crystal  space group  lab value  method  remark  result
KHC3O2  P21/c  -  r²SCAN  -  distance to the convex hull 223 meV/atom; cohesive energy per atom 5.36 eV atom⁻¹; volumetric mass density 2.01 g/cm³
LiAcO2  Cmcm  -  r²SCAN  -  distance to the convex hull 25 meV/atom; cohesive energy per atom 5.66 eV atom⁻¹; volumetric mass density 8.10 g/cm³; formation energy with SOC -2.965 eV atom⁻¹
BaZrH2Cl8  P-1  -  r2SCAN+rVV10  -  distance to the convex hull 47 meV/atom; cohesive energy per atom 3.78 eV atom⁻¹; volumetric mass density 2.72 g/cm³
C7H5FO2  P21/c  -  r2SCAN+rVV10  -  distance to the convex hull 234 meV/atom; cohesive energy per atom 5.25 eV atom⁻¹; volumetric mass density 1.65 g/cm³
MgSc2MoO6  P1  -  r2SCAN+U  -  distance to the convex hull 53 meV/atom; volumetric mass density 4.49 g/cm³
NpPo  R-3m  -  r2SCAN+rVV10  Three compounds that might be among its lowest competing phases, Np5Po3 (structure by analogy, space group P6_3/mcm, with 16 atoms in its primitive cell), Np3Po4 (structure by analogy, space group I-43d, with 14 atoms in its primitive cell) and Np2Po3 (structure by analogy, space group I-42d, with 40 atoms in its primitive cell), went uncalculated, so the energy above the hull may be too low  distance to the convex hull 11 meV/atom
AcCuUS5  C2/c  -  r2SCAN+rVV10  -  distance to the convex hull 150 meV/atom; cohesive energy per atom 5.12 eV atom⁻¹; volumetric mass density 5.92 g/cm³; formation energy with SOC -1.468 eV atom⁻¹
AgAuS  P21/m  AgAuS (petrovskaite): density = 9.44 g/cm³ (X-ray density)  r2SCAN+rVV10  -  distance to the convex hull 69 meV/atom; cohesive energy per atom 3.40 eV atom⁻¹; volumetric mass density 8.52 g/cm³; formation energy with SOC -0.035 eV atom⁻¹
Sr3Sc(BO3)3  R-3  -  r²SCAN  -  distance to the convex hull 0.0 meV/atom; cohesive energy per atom 6.53 eV atom⁻¹; volumetric mass density 4.13 g/cm³
Tl3ErSb2S6  C2/m  -  r2SCAN+rVV10  4f levels left out  distance to the convex hull 26 meV/atom; volumetric mass density 6.63 g/cm³; formation energy with SOC -0.799 eV atom⁻¹
MgCd(AsO4)F  C2/c  -  r²SCAN  -  distance to the convex hull 0.0 meV/atom; cohesive energy per atom 4.36 eV atom⁻¹; volumetric mass density 5.13 g/cm³
C13H7Cl2N2O2  P-1  -  r2SCAN+rVV10  -  distance to the convex hull 460 meV/atom; cohesive energy per atom 5.16 eV atom⁻¹; volumetric mass density 1.66 g/cm³